{"compound": "ordered Hf0.875Zr0.125O2", "space_group": "P-1, triclinic", "system": "electron carriers", "method": "HSE06 hybrid DFT", "maximum S²σ/τ at 300 K [×10¹⁰ W/(m K² s)]": 6.7, "maximum S²σ/τ at 600 K [×10¹⁰ W/(m K² s)]": 13, "maximum S²σ/τ at 900 K [×10¹⁰ W/(m K² s)]": 16}
{"compound": "C16H24AgKN4O12", "space_group": "I4/m, tetragonal", "system": "p-type transport", "method": "r2SCAN+SOC", "remark": "The holes are so heavy that they may hop rather than move in bands, which the calculation assumes", "maximum S²σ/τ at 300 K [×10¹⁰ W/(m K² s)]": 2.6, "maximum S²σ/τ at 600 K [×10¹⁰ W/(m K² s)]": 2.3, "maximum S²σ/τ at 900 K [×10¹⁰ W/(m K² s)]": 2.7}
{"compound": "PbVO3Cl", "space_group": "Pnma", "system": "holes", "method": "r2SCAN+SOC", "maximum S²σ/τ at 300 K [×10¹⁰ W/(m K² s)]": 16, "maximum S²σ/τ at 600 K [×10¹⁰ W/(m K² s)]": 20, "maximum S²σ/τ at 900 K [×10¹⁰ W/(m K² s)]": 21}
{"compound": "melilite-type Na2ZnV2O7", "system": "p-type transport", "method": "r2SCAN+SOC", "maximum S²σ/τ at 300 K [×10¹⁰ W/(m K² s)]": 7.9, "maximum S²σ/τ at 600 K [×10¹⁰ W/(m K² s)]": 14, "maximum S²σ/τ at 900 K [×10¹⁰ W/(m K² s)]": 17}
{"compound": "SrCuAs", "space_group": "P6_3/mmc, hexagonal", "system": "p-type transport", "method": "r2SCAN+SOC", "remark": "The undoped crystal's own electrons and holes change the coefficient by 10 μV/K or more up to 10¹⁹ per cm³ at 300 K, up to 10¹⁹ at 600 K and up to 10²⁰ at 900 K, and the second set's often at heavier doping and lower temperature too. Those values hang on the gap, and on giving electrons and holes the same relaxation time. r2SCAN usually makes a gap too narrow. HSE06 gives these bands a gap of 0.49 eV", "peak thermoelectric power factor per relaxation time at 300 K for a thermopower magnitude of 100 μV/K or more [×10¹⁰ W/(m K² s)]": 4.8, "peak thermoelectric power factor per relaxation time at 900 K for a thermopower magnitude of 100 μV/K or more [×10¹⁰ W/(m K² s)]": 23}
{"compound": "Sc4GeTe4", "space_group": "C2/m, monoclinic", "system": "p-type transport", "method": "HSE06+SOC", "maximum S²σ/τ at 300 K [×10¹⁰ W/(m K² s)]": 1.3, "maximum S²σ/τ at 600 K [×10¹⁰ W/(m K² s)]": 4.3, "maximum S²σ/τ at 900 K [×10¹⁰ W/(m K² s)]": 8.2}
{"compound": "BiAlO3", "space_group": "Pcca", "system": "holes", "method": "r2SCAN+SOC", "maximum S²σ/τ at 300 K [×10¹⁰ W/(m K² s)]": 12, "maximum S²σ/τ at 600 K [×10¹⁰ W/(m K² s)]": 29, "maximum S²σ/τ at 900 K [×10¹⁰ W/(m K² s)]": 40}
{"compound": "MgGa2SnAs4", "space_group": "I-42m, tetragonal", "system": "p-type transport", "method": "r2SCAN+SOC", "remark": "The undoped crystal's own electrons and holes change the coefficient by 10 μV/K or more up to 10¹⁸ per cm³ at 900 K, and the second set's often at heavier doping and lower temperature too. Those values hang on the gap, and on giving electrons and holes the same relaxation time. r2SCAN usually makes a gap too narrow. HSE06 gives these bands a gap of 1.10 eV", "peak thermoelectric power factor per relaxation time at 300 K for a thermopower magnitude of 100 μV/K or more [×10¹⁰ W/(m K² s)]": 6.9, "peak thermoelectric power factor per relaxation time at 600 K for a thermopower magnitude of 100 μV/K or more [×10¹⁰ W/(m K² s)]": 30}
{"compound": "Mg2SiO4", "space_group": "Fd-3m", "system": "electrons", "method": "r2SCAN+SOC", "maximum S²σ/τ at 300 K [×10¹⁰ W/(m K² s)]": 2.6, "maximum S²σ/τ at 600 K [×10¹⁰ W/(m K² s)]": 7.3, "maximum S²σ/τ at 900 K [×10¹⁰ W/(m K² s)]": 13}
{"compound": "LiNdGe", "space_group": "P-62m, hexagonal", "system": "p-type transport", "method": "r2SCAN+SOC", "remark": "The undoped crystal's own electrons and holes change the coefficient by 10 μV/K or more up to 10²⁰ per cm³ at 300 K, up to 10²⁰ at 600 K and up to 10²¹ at 900 K, and the second set's often at heavier doping and lower temperature too. Those values, of which some even have their sign reversed, hang on the overlap, and on giving electrons and holes the same relaxation time. r2SCAN can close a real gap. In the DFT code and without spin-orbit coupling, HSE06 gives these bands no gap", "maximum S²σ/τ at 300 K [×10¹⁰ W/(m K² s)]": 14, "maximum S²σ/τ at 600 K [×10¹⁰ W/(m K² s)]": 35, "maximum S²σ/τ at 900 K [×10¹⁰ W/(m K² s)]": 47}
{"compound": "Rb3(CO3)F", "space_group": "R-3c, rhombohedral", "system": "p-type transport", "method": "HSE06+SOC", "remark": "The holes are so heavy that they may hop rather than move in bands, which the calculation assumes", "maximum S²σ/τ at 300 K [×10¹⁰ W/(m K² s)]": 3.5, "maximum S²σ/τ at 600 K [×10¹⁰ W/(m K² s)]": 2.5, "maximum S²σ/τ at 900 K [×10¹⁰ W/(m K² s)]": 1.8}
{"compound": "Sr3Te2S", "space_group": "P-3m1", "system": "electrons", "method": "r2SCAN+SOC", "maximum S²σ/τ at 300 K [×10¹⁰ W/(m K² s)]": 10, "maximum S²σ/τ at 600 K [×10¹⁰ W/(m K² s)]": 29, "maximum S²σ/τ at 900 K [×10¹⁰ W/(m K² s)]": 50}